Computed values

formula; space group; system; functional; result
Li2EuGeS4; I-42m; under biaxial strain of +1.5% in the (100) plane; M05-2X; net magnetic moment 0.9 μB per atom
ordered CuGa0.5Al0.5Se2; I-4; [110], [001] shear strain component = +1.8%; r²SCAN; lowest optical phonon at the zone centre (negative if imaginary) 65.07 cm⁻¹
In4N3As; P3m1; -2.4% uniaxial deformation along [0001]; r²SCAN; lowest optical phonon at the zone centre (negative if imaginary) 33.96 cm⁻¹
Ga2GeO5; Cmcm; interstitial H, in the growth that favours it most; r2SCAN with HSE06 band edges; formation energy with Fermi level in mid gap -0.05 eV